First-principles data

## In5 Rh2 in C2/m
DFT-r2SCAN results
volume of the conventional unit cell (14 atoms): 284.6 Å³

## Ba2 O10 Ru3 in C2/m
DFT-r2SCAN results
volume of the conventional unit cell (60 atoms): 779.4 Å³

## Al1 Ca2 in I4/mmm
DFT-r2SCAN results
unit cell volume (6 atoms): 187.3 Å³

## Al5 Co24 in I$\bar{4}$3m
DFT-r2SCAN results
unit cell volume: 656.0 Å³
number of atoms in the cell: 58
volume per atom: 11.31 Å³

## Mo1 P2 in Cmc2$_{1}$
DFT-r2SCAN results
cell volume: 177.1 Å³
number of formula units Z: 4

## Ag5 Br1 Cl4 in C2/m
DFT-PBEsol results
conventional cell volume: 414.2 Å³
number of atoms in the cell: 20

## Hg3FeO2F6 in R-3m
r²SCAN+U+rVV10 results
volume of the unit cell (hexagonal axes, 36 atoms): 490.0 Å³

## Fe1 Mn6 Pt2 in C2/m
DFT-r2SCAN results
remark: not the ground state
volume of the conventional unit cell: 268.6 Å³
number of formula units Z: 2

## Hf1 La1 in Pm$\bar{3}$m
r²SCAN+SOC results
unit cell volume: 55.95 Å³
number of formula units Z: 1
volume per atom: 27.97 Å³

## Sn5 Te6 in C2/m
MACE-MPA-0 (machine-learned potential) results
cell volume: 732.7 Å³
number of formula units Z: 2
volume per atom: 33.30 Å³

## Co6 Ta1 W1 in Pmm2
PET-OMat-S (machine-learned potential) results
cell volume (8 atoms): 94.98 Å³

## Ga2 Si1 Te1 in I$\bar{4}$2d
DFT-HSE06 results
conventional cell volume (Z = 4): 415.8 Å³

## MnHfO3 in R-3
r²SCAN+U results
unit cell volume (hexagonal axes, Z = 6): 366.3 Å³
volume per atom: 12.21 Å³

## Cs2 F4 O2 Te1 in I4/mmm
DFT-PBEsol results
volume of the unit cell: 371.3 Å³
number of formula units Z: 2
volume per atom: 20.63 Å³

## Zr2SnS6 in P-3m1
r²SCAN+rVV10 results
cell volume V (Z = 1): 205.9 Å³

## Bi2 Eu1 Mn2 in P$\bar{3}$m1
HSE12s results
remark: not the ground state
volume of the conventional unit cell: 157.6 Å³
number of atoms in the cell: 5

## ScInN2 in R3m
r²SCAN+rVV10 results
volume of the unit cell (hexagonal axes): 179.7 Å³
number of formula units Z: 3

## GaInNAs in Pmn21
PET-OMAD-S (machine-learned potential) results
volume of the conventional unit cell: 149.3 Å³
number of formula units Z: 2

## Ag2 In3 Mg1 Sr2 in I4mm
DFT-PBEsol results
cell volume V: 395.2 Å³
number of atoms in the cell: 16

## Al4CO4 in Cmc21
r²SCAN+rVV10 results
unit cell volume (Z = 4): 443.9 Å³
volume per atom: 12.33 Å³

## Br1 P1 Pt1 in P3m1
PBE+D3(BJ) results
unit cell volume: 62.91 Å³
number of atoms in the cell: 3

## Mg4 Sn1 Zn1 in P4/mmm
DFT (LDA) results
unit-cell volume (Z = 1): 140.1 Å³

## Ni in Pm-3n
MACE-MPA-0 (machine-learned potential) results
unit cell volume (8 atoms): 89.71 Å³

## C1 Hf1 N2 Zr2 in Immm
DFT-PBE results
volume of the unit cell (Z = 2): 147.6 Å³

## ZrNi2Pt in Cmcm
DFT-r2SCAN results
volume of the conventional unit cell (Z = 4): 224.8 Å³

## Al2 Ca1 Ge2 in P$\bar{3}$m1
DFT-PBEsol results
conventional cell volume: 105.7 Å³
number of atoms in the cell: 5

## Ba3 O9 Sn1 Ti2 in Amm2
rigid-ion Morse (force field) results
remark: doubtful
unit cell volume: 396.6 Å³
number of atoms in the cell: 30

## zinc-blende NbN in F$\bar{4}$3m
DFT-r2SCAN results
unit cell volume (8 atoms): 107.1 Å³
volume per atom: 13.39 Å³

## La2Co3IrSi4 in P-4m2
DFT-r2SCAN results
unit-cell volume: 165.5 Å³
number of atoms in the cell: 10

## β-PtO$_{2}$ in Pnnm
DFT-r2SCAN results
volume of the unit cell (Z = 2): 64.32 Å³

## Ni2GaAl2 in P3m1
DFT-PBEsol results
cell volume: 67.18 Å³
number of formula units Z: 1
volume per atom: 13.44 Å³

## Fe1 Nb1 Ru1 Sc1 in F$\bar{4}$3m
DFT-PBEsol results
unit cell volume: 236.9 Å³
number of atoms in the cell: 16